TmZn3P3 (P63/mmc, No. 194) by r2SCAN → electron effective mass 0.47 electron masses